First-principles data

r2SCAN predicts that Sc6Rh2Pd (Fmmm) has a total magnetic moment per atom of 0.37 μB/atom.
HSE06 + SOC gives free carriers (electrons) in Sr7Sn(BO3)6 (R-3) a Seebeck coefficient at 600 K and a carrier concentration of 1e+18 cm⁻³ of -521 uV/K, a Seebeck coefficient at 600 K and a carrier concentration of 1e+19 cm⁻³ of -324 uV/K, a Seebeck coefficient at 600 K and a carrier concentration of 1e+20 cm⁻³ of -145 uV/K and a Seebeck coefficient at 600 K and a carrier concentration of 1e+21 cm⁻³ of -29 uV/K.
r2SCAN gives Mg8PtGe2 (C2/m) a formation energy from the elements of -0.32 eV/atom.
r²SCAN+rVV10 predicts that a-SiAlON (31.5 at.% Si, 10.5 at.% Al, 16.8 at.% O and 41.2 at.% N) (remark: a learned potential made the glass) has a mass density (ρ) of 2.933 g/cm^3, an elastic modulus (E) of 200.836 GPa, a ⟨CN_cation⟩ of 4.052, an average bond length of 1.756 Å and a formation energy of -1.618 eV/atom.
r2SCAN gives Mg6MnS8 (Fm-3m) a convex hull distance ΔE_hull of 14 meV/atom, a cohesive energy of 3.96 eV/atom and a calculated density of 2.76 g/cm^3.
r2SCAN predicts that La3Si2O8Cl (C2/c) (at 300 K) has a wavenumber below which modes carry 50% of the heat in a polycrystal with 100 nm grains of 69 cm⁻¹ and a wavenumber below which modes carry 90% of the heat in a polycrystal with 100 nm grains of 459 cm⁻¹.
r²SCAN+rVV10 gives Ga2TiS5 (Cmcm) a formation energy from the elements of -1.02 eV/atom.
r2SCAN predicts that Zr3PdPt2Zn2In (Amm2) has a reflectance (λ = 450 nm) of 52 %, a reflectance (λ = 550 nm) of 56 %, a reflectance (λ = 633 nm) of 57 % and a reflectance (λ = 650 nm) of 57 %.